DFT results

rev-vdW-DF2 predicts that HgTaF6 (mercury tantalum fluoride) (space group P-1) has a unit cell volume (16 atoms) of 292.0 Å³ and a volume per atom of 18.25 Å³.

MACE-MPA-0 (machine-learned potential) predicts that Pb2HfZrO6 (lead hafnium zirconium oxide) (space group I4/m) has a unit cell volume of 288.1 Å³ and a number of formula units Z of 2.

HSE06+D3 gives Cd2P2Se6 (space group R-3) a unit cell volume (hexagonal axes) of 702.9 Å³, a number of atoms in the cell of 30 and a volume per atom of 23.43 Å³.

PET-MAD-S 1.6 (machine-learned potential) gives CNTa4 (space group P312) a unit cell volume (18 atoms) of 243.9 Å³.